First-principles data

compound & space group & case & theory & remark & result \\
\hline
monoclinic BiSnBa2As & P21/m & - & r2SCAN+rVV10 & - & calculated band gap with spin-orbit coupling 0.00 eV \\
triclinic C10H12O8 & P-1 & - & HSE06 & - & calculated least direct gap 4.55 eV; calculated band gap with spin-orbit coupling 4.55 eV \\
BaAuO2 & P63/mmc & - & r2SCAN & - & states at the Fermi level per eV per atom of its element (Ba 5d) 0.16; states at the Fermi level per eV per atom of its element (Au 5d) 1.22; states at the Fermi level per eV per atom of its element (O 2p) 1.19 \\
orthorhombic Pd6Co2Cr & Fmmm & - & r2SCAN with spin–orbit coupling & - & orbital moments (spins along b, Co) 0.091 μB; orbital moments (spins along c, Co) 0.075 μB \\
tetragonal SnIrNiTi & I-4m2 & on the lattice of TiIrRhSn & LDA & - & calculated band gap 0.00 eV \\
trigonal NbTaZnPb3O9 & P3m1 & - & evGW0@r2SCAN & - & calculated smallest direct gap 4.289 eV \\
Hf3Fe4Ga & R-3m & - & vdW-DF2 & - & volume 15.4 Å³/atom \\
orthorhombic SnAu8 & Immm & - & r2SCAN & - & reflectance (450 nm) 53 %; reflectance (550 nm) 67 %; reflectance (633 nm) 79 %; reflectance (650 nm) 81 % \\
hexagonal InAuNd & P-62m & - & r2SCAN & - & mean Bader charge (Nd) 1.55 e; mean Bader charge (Au) -1.52 e; mean Bader charge (In) -0.03 e \\
tetragonal MgTb2Ge2 & P4/mbm & (110) surface plane, terminated by 2 Mg over Tb & r2SCAN & - & work function 3.70 eV \\
hexagonal MnEuOS & P63mc & - & HSE06 & - & calculated least direct gap 1.73 eV \\
tetragonal AuNi2 & I4/mmm & - & PET-OMat-S (machine-learned potential) & - & lowest optical phonon at the zone centre (negative if imaginary) 119.8 cm⁻¹ \\
orthorhombic Zn5Mg7Sr & Imm2 & - & r2SCAN & - & electrons per atom (filled shells, Zn 3d) 10; band centre from the Fermi level (filled shells, Zn 3d) -7.50 eV \\
rhombohedral ScSbSe3 & R3m & - & r2SCAN with spin–orbit coupling & - & valence spin splitting 65 meV; valence spin splitting coefficient α 0.54 eV Å; conduction spin splitting 230 meV; conduction spin splitting coefficient α 1.9 eV Å \\
PoTe3O12 & R-3 & - & r2SCAN & - & formation energy -0.81 eV/atom \\
RbEu3F10 & Fm-3m & at 300 K & r2SCAN & - & frequency below which heat is carried (50%) 46 cm-1; frequency below which heat is carried (90%) 129 cm-1 \\
orthorhombic ZnPtY & Cmcm & - & r2SCAN & - & unscreened plasma energy of free electrons 5.01 eV; least unscreened plasma energy over polarisations 3.86 eV; lowest plasmon 12.56 eV; plasmonic quality −ε1/ε2 at 633 nm 0.42; sunlight absorbed by an opaque piece 40 %; daylight through a 10 nm film 37 % \\
P63/mmc Mg(0001) on I-42d MgGeAs2(110) & - & - & r2SCAN+rVV10 & this method failed a lab check: work of separation & work of separation 1.13 J/m² \\
AlAs1−xPx (x = 0.125)/Al0.5625Ga0.4375As0.875P0.125 heterojunction, pseudomorphic on GaAs(001) & - & - & HSE06 with spin–orbit coupling & - & electron barrier from the first layer into the second 0.223 eV; hole barrier from the first layer into the second -0.259 eV; calculated first layer's gap 1.974 eV; calculated second layer's gap 1.937 eV \\
orthorhombic molybdenum diphosphide & Cmc21 & - & r2SCAN with spin–orbit coupling & The undoped crystal's own electrons and holes change the coefficient by 10 μV/K or more up to 10²¹ per cm³ at 300 K, up to 10²¹ at 600 K and up to 10²¹ at 900 K, and the second set's often at heavier doping and lower temperature too. Those values, of which some even have their sign reversed, hang on the overlap, and on giving electrons and holes the same relaxation time. r2SCAN can close a real gap. HSE06 gives these bands no gap & undoped conductivity over relaxation time (a, 300 K) 86 ×10¹⁸ per Ω m s; undoped conductivity over relaxation time (a, 600 K) 86 ×10¹⁸ per Ω m s; undoped conductivity over relaxation time (a, 900 K) 87 ×10¹⁸ per Ω m s; undoped conductivity over relaxation time (b, 300 K) 66 ×10¹⁸ per Ω m s; undoped conductivity over relaxation time (b, 600 K) 67 ×10¹⁸ per Ω m s; undoped conductivity over relaxation time (b, 900 K) 69 ×10¹⁸ per Ω m s \\
trigonal IrGaYO6 & P-31c & - & r2SCAN & - & bulk modulus 163 GPa \\
monoclinic Zn3AgBa3 & C2/m & - & r2SCAN & - & field gradient Vzz (Ag) 10.4 ×10²¹ V/m²; field gradient's asymmetry (Ag) 0.11 \\
KLa2NbO6 & C2/m & - & r2SCAN & without LO-TO splitting & highest zone-center phonon 794 cm-1 \\
tetragonal CrGeSbO6 & P42nm & (110) surface plane, terminated by 3 O over Cr2Ge2Sb2O6, from the bulk band edges & r2SCAN+U & - & surface ionization energy 7.74 eV \\
tetragonal strontium orthogermanate & I4/mmm & at 600 K & r2SCAN & - & median free path (heat carriers) 18 nm; median speed (heat carriers) 3.5 km/s; median lifetime (heat carriers) 4.7 ps \\
orthorhombic PtSrBa14 & Amm2 & - & r2SCAN & - & net spin moment (with spin-orbit coupling) 0.40 μB per formula unit \\
8H hexagonal perovskite TaCrBa2O6 & - & - & r2SCAN+U & - & electrons per atom (filled shells, O 2p) 5.1; band centre from the valence band top (filled shells, O 2p) -2.99 eV \\
monoclinic zirconium dioxide & P21/c & Cl_O-Hf_Zr complex & PBE0 & Cl_O–Hf_Zr(+3) has rearranged away from the named sites; the host may rearrange around Cl_O–Hf_Zr(+3); the host may rearrange around Cl_O(+3) & binding energy (positive if they attract) (Cl_O(+3) + Hf_Zr(0) → Cl_O–Hf_Zr(+3)) 0.00 eV \\
BaCa4Te5 & C2/m & holes & r2SCAN with spin–orbit coupling & - & highest power factor over relaxation time (300 K) 5.2 ×10¹⁰ W/(m K² s); highest power factor over relaxation time (600 K) 14 ×10¹⁰ W/(m K² s) \\
tetragonal AuBaGe3 & I4mm & - & r2SCAN & - & electrons per atom (filled shells, Ge 4p) 2.9; band centre from the Fermi level (filled shells, Ge 4p) -3.33 eV \\
orthorhombic GaY3S6 & Cmc21 & - & r2SCAN & without LO-TO splitting & highest zone-center phonon 374 cm-1 \\
amorphous Si11Ge10Te79 & - & - & r2SCAN+D3 & a learned potential made the glass & formation energy 0.066 eV/atom \\